Computed values

1. ordered LaTa0.5Nb0.5O4 (C2), +1.6% (100) biaxial strain: TASK mean electron effective mass 2.68 electron masses
2. Bi2 Hf2 Ir1 Rh1 (Pm): r²SCAN mean electron effective mass 0.07 electron masses
3. Br1 Cl1 Fr1 K1 (P2/m): r²SCAN mean electron effective mass 0.39 electron masses
4. Ge6 S1 Se3 Te2 (P3m1), +3% (0001) biaxial strain: HSE mean electron effective mass 0.27 electron masses
5. C2H6N4Se2 (P21/c): r2SCAN+D3(BJ) (remark: doubtful) mean electron effective mass 3.69 electron masses
6. Gd3BiO7 (P-1): r²SCAN mean electron effective mass 0.85 electron masses
7. Bi1 Ga1 H1 K1 (P3m1): r2SCAN+rVV10 mean electron effective mass 0.03 electron masses
8. LaAgAsF (P4/nmm): r²SCAN mean electron effective mass 0.16 electron masses
9. CsLaGe2O6 (C2/c): r²SCAN mean electron effective mass 0.52 electron masses
10. Au2 Be1 F4 (I-42m): TASK mean electron effective mass 0.67 electron masses
11. Au1 Cd1 K1 Te2 (P2/c): GGA-PBEsol mean electron effective mass 0.34 electron masses
12. Ba1 Cl1 N3 (P21/m): r²SCAN mean electron effective mass 1.00 electron masses